## monoclinic In4Bi2S9 in P21/m, #11
DFT-HSE06 results
bulk modulus calculated with the HSE06 hybrid functional: 20 GPa
shear modulus (HSE06): 16 GPa
Young's modulus calculated with HSE06: 38 GPa